Calculated properties

When a (1 0 -1)-oriented monoclinic Gd2SiO5 surface (C2/c, no. 15) is calculated with DFT-r2SCAN (remark: perhaps lowered by a distortion), the surface energy γ is 1.01 J m-2.
When a (3 2 1)-oriented beta-Mn-type Al2Mo3C surface is calculated with DFT-r2SCAN, the surface energy γ is 2.36 J m-2.
When a (1 0 0)-oriented tetragonal Bi4Ni surface (P4/nbm, no. 125) (9.7 Å film) is calculated with DFT-HSE06 (remark: doubtful: it includes the strain energy of another functional's geometry), the surface energy γ is 0.34 J m-2.
When the (110) surface of Y3GaS6 (Cmc21) is calculated with DFT-r2SCAN, the surface energy γ is 0.63 J m-2.
When a (11-23)-oriented rhombohedral Ga3Co6Mn6Ge surface (R3m, no. 160) is calculated with DFT-r2SCAN, the surface energy γ is 2.02 J m-2.
When a (1 0 1)-oriented tetragonal Cu4KSe3 surface (P4/mmm, no. 123) is calculated with DFT-r2SCAN, the surface energy γ is 0.29 J m-2.
We ran DFT-r2SCAN on a (0 0 1)-oriented orthorhombic Ga8Co3Y3 surface (Immm, no. 71) and found that its surface energy γ is 1.21 J m-2.
When a (3 1 4)-oriented triclinic Ru2MgO8 surface (P1, no. 1) is calculated with r2SCAN+rVV10 (remark: perhaps lowered by a distortion), the surface energy γ is 0.25 J m-2.